| Crystal | Symmetry | experiment | Method | Result |
|---|---|---|---|---|
| CaGeTe$_2$ | Pm | - | r2SCAN meta-GGA | powder d$_{eff}$ 390 pm/V; largest nonlinear optical coefficient d with fundamental and second harmonic polarised in the same direction 664 pm/V; nonlinear optical Miller delta δ$_M$ 0.247 pm/V |
| zinc blende ZnS | - | refractive index = 2.35 (sphalerite, at 589 nm) | r2SCAN meta-GGA | powder d$_{eff}$ 8.42 pm/V; largest nonlinear optical coefficient d with fundamental and second harmonic polarised in the same direction 11.5 pm/V; optical refractive index 2.33; nonlinear optical Miller delta δ$_M$ 0.097 pm/V |
| AgIn$_5$Se$_8$ | P$\bar{4}$2m | - | r2SCAN meta-GGA | powder d$_{eff}$ 42.5 pm/V; largest nonlinear optical coefficient d with fundamental and second harmonic polarised in the same direction 58.1 pm/V; nonlinear optical Miller delta δ$_M$ 0.167 pm/V |
| GaHfSbO$_6$ | P4$_2$nm | - | r2SCAN meta-GGA | powder d$_{eff}$ 0.32 pm/V; largest nonlinear optical coefficient d with fundamental and second harmonic polarised in the same direction 0.75 pm/V; nonlinear optical Miller delta δ$_M$ 0.010 pm/V |
| V$_2$O$_5$ | Fdd2 | - | r2SCAN meta-GGA | powder d$_{eff}$ 4.49 pm/V; largest nonlinear optical coefficient d with fundamental and second harmonic polarised in the same direction 6.18 pm/V; nonlinear optical Miller delta δ$_M$ 0.468 pm/V |
| CdZnSe$_2$ | Cm | - | r2SCAN meta-GGA | powder d$_{eff}$ 22.9 pm/V; largest nonlinear optical coefficient d with fundamental and second harmonic polarised in the same direction 34.4 pm/V; nonlinear optical Miller delta δ$_M$ 0.138 pm/V |
| AgInSiSe$_4$ | I$\bar{4}$ | - | r2SCAN meta-GGA | powder d$_{eff}$ 38.1 pm/V; largest nonlinear optical coefficient d with fundamental and second harmonic polarised in the same direction 52.1 pm/V; nonlinear optical Miller delta δ$_M$ 0.168 pm/V |
| Ag2MgGeS4 | Pmn21 | - | r2SCAN meta-GGA | powder d$_{eff}$ 7.01 pm/V; largest nonlinear optical coefficient d with fundamental and second harmonic polarised in the same direction 15.8 pm/V; nonlinear optical Miller delta δ$_M$ 0.072 pm/V |
| MgGaF$_5$ | C222$_1$ | - | r2SCAN meta-GGA | powder d$_{eff}$ 0.02 pm/V; largest nonlinear optical coefficient d with fundamental and second harmonic polarised in the same direction 0.03 pm/V; nonlinear optical Miller delta δ$_M$ 0.014 pm/V |
| CuAlGeSe4 | I-4 | - | r2SCAN meta-GGA | powder d$_{eff}$ 38.1 pm/V; largest nonlinear optical coefficient d with fundamental and second harmonic polarised in the same direction 52.0 pm/V; nonlinear optical Miller delta δ$_M$ 0.099 pm/V |
| Sr$_2$Zn$_2$O$_2$TeSe | P3m1 | - | r2SCAN meta-GGA | powder d$_{eff}$ 3.77 pm/V; largest nonlinear optical coefficient d with fundamental and second harmonic polarised in the same direction 5.84 pm/V; nonlinear optical Miller delta δ$_M$ 0.053 pm/V |
| Ba$_2$BiScO$_5$ | Cmc2$_1$ | - | r2SCAN meta-GGA | powder d$_{eff}$ 3.08 pm/V; largest nonlinear optical coefficient d with fundamental and second harmonic polarised in the same direction 4.25 pm/V; nonlinear optical Miller delta δ$_M$ 0.062 pm/V |